Crystal  Space group  Theory  Mean phonon frequency (Cr) [cm-1]  Mean phonon frequency (P) [cm-1]  Mean phonon frequency (O) [cm-1]  Mean phonon frequency (F) [cm-1]
Cr(PO$_{4}$)F  C2/c, monoclinic  r²SCAN+U  330  597  506  343